r2SCAN+rVV10 gives matlockite-type BiOI a unit cell volume (6 atoms) of 147.1 Å³ and a volume per atom of 24.52 Å³.